Simulation summary

compound, symmetry, method, total magnetic moment per atom [μB per atom]
Li5Fe3O2F10, No. 1, r2SCAN+U, 0.25